r2SCAN+rVV10 gives Tl2S (space group P63/mmc) a cell volume (Z = 2) of 182.8 Å³. MACE-MPA-0 (machine-learned potential) gives Ti2TaMn3 (space group P4/mmm) a cell volume of 81.84 Å³ and a number of formula units Z of 1. DFT (r2SCAN) gives SnNb5Se8 (space group C2/m) a cell volume (28 atoms) of 587.7 Å³ and a volume per atom of 20.99 Å³. rev-vdW-DF2 predicts that Zr3Ta3C4Ge2 (space group P3m1) has a cell volume of 210.2 Å³ and a number of atoms in the cell of 12. DFT (r2SCAN) gives CdHgS2 (space group Pmc21) a cell volume of 205.8 Å³ and a number of formula units Z of 2. HSEsol predicts that InOCl (space group C2/m) has a cell volume (Z = 8) of 446.9 Å³ and a volume per atom of 18.62 Å³. hybrid DFT (HSE06) gives MgZn4S4Te (space group R3m) a cell volume (hexagonal axes, 30 atoms) of 666.4 Å³. DFT-PBEsol predicts that Ti4Al3Ru (space group Im-3m) has a cell volume (16 atoms) of 244.3 Å³.